Task: estimate the MACE-MPA-0 (machine-learned potential) result for Zn4S3Se [Cm, No. 8].
Answer: cell volume (16 atoms) 336.9 Å³

Task: estimate the r²SCAN+rVV10 result for CsGaSe3 [P2_1/c, No. 14].
Answer: cell volume 634.0 Å³ and number of atoms in the cell 20

Task: estimate the MACE-MPA-0 (machine-learned potential) result for CMn2 [P-3m1].
Answer: cell volume (Z = 1) 28.21 Å³

Task: estimate the r2SCAN meta-GGA result for Sn4B2O11 [Pnc2, No. 30].
Answer: cell volume (Z = 2) 391.3 Å³

Q: What does HSE12+SOC give for SrAuZn2Si [Fmm2]?
A: The cell volume is 403.4 Å³ and the number of formula units Z is 4.

Task: estimate the LAK result for MgCdO2 [R3m, No. 160].
Answer: cell volume (hexagonal axes, 12 atoms) 173.0 Å³

Q: What does PET-OMAD-S (machine-learned potential) give for InGa5As6 [P31m, No. 157]?
A: The cell volume is 282.8 Å³, the number of formula units Z is 1 and the volume per atom is 23.56 Å³.

Q: What does PET-OMat-S (machine-learned potential) give for Sr2Mg2Pd2SnGe3 [C2, No. 5]?
A: The cell volume is 447.8 Å³, the number of atoms in the cell is 20 and the volume per atom is 22.39 Å³.

Q: What does DFT (PBEsol) give for Ta4Nb4Ru [I4/mmm, No. 139]?
A: The cell volume (Z = 2) is 306.8 Å³.

Q: What does DFT (PBE) give for Ga2AlAs3 [Imm2, No. 44]?
A: The cell volume is 284.2 Å³, the number of formula units Z is 2 and the volume per atom is 23.68 Å³.

Q: What does PET-OMat-S (machine-learned potential) give for FePd2Ni [P2/m, No. 10]?
A: The cell volume is 51.96 Å³, the number of atoms in the cell is 4 and the volume per atom is 12.99 Å³.

Q: What does HSE06 hybrid DFT give for Mn3GeO8 [C2/m]?
A: The cell volume is 219.6 Å³, the number of atoms in the cell is 24 and the volume per atom is 9.150 Å³.

Q: What does r²SCAN+rVV10 give for fergusonite samarium orthoniobate?
A: The cell volume (Z = 4) is 307.0 Å³ and the volume per atom is 12.79 Å³.

Q: What does DFT (PBE) give for marcasite-type ruthenium diphosphide [Pnnm, No. 58]?
A: The cell volume (6 atoms) is 88.91 Å³.

Q: What does r²SCAN+rVV10 give for LiSc4Ru3Rh3Sb4 [P-43m, No. 215]?
A: The cell volume is 256.4 Å³, the number of formula units Z is 1 and the volume per atom is 17.09 Å³.

Q: What does WC give for antifluorite Li2S [Fm-3m]?
A: The cell volume (Z = 4) is 185.3 Å³.